{"compound": "InSb-I", "method": "r²SCAN", "cell volume V [Å³]": 281.9, "number of formula units Z": 4}
{"compound": "Nb3N2", "space_group": "R-3c", "method": "r²SCAN", "unit cell volume (hexagonal axes) [Å³]": 372.9, "number of formula units Z": 6, "volume per atom [Å³]": 12.43}
{"compound": "TaNb3", "space_group": "P4/nmm, No. 129", "method": "optB86b-vdW", "cell volume [Å³]": 142.3, "number of formula units Z": 2}
{"compound": "TiPd6Ge6", "space_group": "P6/mmm, No. 191", "method": "r²SCAN", "conventional cell volume [Å³]": 209.9, "number of atoms in the cell": 13}
{"compound": "MgHg2Te3", "space_group": "Cm, No. 8", "method": "r²SCAN", "unit cell volume (12 atoms) [Å³]": 418.7}
{"compound": "PbPtO3", "space_group": "Cmcm, No. 63", "method": "MACE-MPA-0 (machine-learned potential)", "unit cell volume (Z = 4) [Å³]": 277.5, "volume per atom [Å³]": 13.87}
{"compound": "TlNpSnCl6", "space_group": "P-31c, No. 163", "method": "r2SCAN+rVV10", "conventional cell volume [Å³]": 593.8, "number of atoms in the cell": 18}
{"compound": "Zr4WGe3", "space_group": "I4/mcm, No. 140", "method": "GGA-PBEsol", "unit cell volume (32 atoms) [Å³]": 576.0}
{"compound": "Fe3Co2Pt4Ni3", "space_group": "P2/m, No. 10", "method": "PET-OMat-S (machine-learned potential)", "unit cell volume [Å³]": 154.1, "number of formula units Z": 1}
{"compound": "SrFe2O5", "space_group": "Cmmm", "method": "r2SCAN+U", "cell volume [Å³]": 176.2, "number of atoms in the cell": 16}
{"compound": "MgAlGaO4", "space_group": "Imma, No. 74", "method": "r²SCAN", "unit cell volume [Å³]": 270.0, "number of formula units Z": 4}
{"compound": "MgYPd5AsP", "space_group": "P4mm, No. 99", "method": "WC", "cell volume V [Å³]": 146.0, "number of atoms in the cell": 9}
{"compound": "ScNbO4", "space_group": "Cmc21, No. 36", "method": "HSE", "volume of the conventional unit cell (24 atoms) [Å³]": 303.3}
{"compound": "CdZn2O3", "space_group": "P63mc, No. 186", "method": "r²SCAN", "unit cell volume [Å³]": 158.0, "number of formula units Z": 2, "volume per atom [Å³]": 13.17}
{"compound": "orthorhombic Ta3N5", "method": "r²SCAN", "unit cell volume (32 atoms) [Å³]": 411.1}
{"compound": "C11b Zr2Pd", "method": "r²SCAN", "unit-cell volume [Å³]": 120.1, "number of formula units Z": 2}